crystal & space group & functional & result \\
\hline
Ca2NH & R3m & DFT-LDA & volume of the unit cell (hexagonal axes, 12 atoms) 182.9 Å³ \\
Al$_3$NiWNb & #160 & MS1 & volume of the unit cell (hexagonal axes, 18 atoms) 254.5 Å³ \\
Li2FeCoP2 & P-4m2 & PET-OMat-S (machine-learned potential) & volume of the unit cell (Z = 1) 78.98 Å³; volume per atom 13.16 Å³ \\
SiO$_2$ & #141 & vdW-DF-C09 & volume of the unit cell (12 atoms) 105.1 Å³; volume per atom 8.760 Å³ \\
NaSr2 & P4/nmm & DFT (r2SCAN) & volume of the unit cell (6 atoms) 301.3 Å³ \\
InNaSe$_2$ & #166 & PET-OMat-S (machine-learned potential) & volume of the unit cell (hexagonal axes) 299.7 Å³; number of atoms in the cell 12 \\
MgEuF$_4$ & #63 & DFT (r2SCAN) & volume of the unit cell (24 atoms) 308.9 Å³ \\
BeAs$_2$ & #98 & DFT (r2SCAN) & volume of the unit cell 217.4 Å³; number of formula units Z 4 \\